DFT results

Calculations on HfTlS2Cl [P2_1/m] with DFT (PBEsol) yield a cell volume (Z = 2) of 254.9 Å³.
With DFT (PBEsol), we obtain for IrCoRu2Mo2Si6 [Fmm2] a cell volume of 719.5 Å³ and a number of atoms in the cell of 48.
With DFT (PBEsol), we obtain for cubic OsK2Br6 a cell volume (Z = 4) of 1063 Å³.
With r2SCAN meta-GGA, we obtain for GaZn2Ni20B6 [Fm-3m] a cell volume of 1124 Å³ and a number of formula units Z of 4.
Calculations on Sn2SeTe [R-3m] with DFT (PBEsol) yield a cell volume (hexagonal axes) of 341.0 Å³, a number of formula units Z of 3 and a volume per atom of 28.42 Å³.
With DFT (PBEsol), we obtain for Sr4Hf2ZrTiO12 [P4/m] a cell volume of 262.1 Å³ and a number of formula units Z of 1.
With DFT (PBE), we obtain for AlGaIn2Se6 [P-6m2] a cell volume (10 atoms) of 254.5 Å³.
With DFT (PBEsol), we obtain for Bi3Lu4P [Pm-3m] a cell volume (Z = 1) of 213.9 Å³.
With DFT (PBE), we obtain for AlPb3 [P-6m2] a cell volume (Z = 1) of 115.0 Å³ and a volume per atom of 28.76 Å³.
Calculations on ZnHgBeS3 [Imm2] with PET-OMAD-S (machine-learned potential) yield a cell volume of 229.6 Å³ and a number of formula units Z of 2.
With rVV10, we obtain for GaLiSSe [R3m] a cell volume (hexagonal axes, Z = 6) of 489.1 Å³.
Calculations on stannite Cu2MnSnSe4 [I-42m] with DFT (PBEsol) yield a cell volume (Z = 2) of 366.6 Å³ and a volume per atom of 22.91 Å³.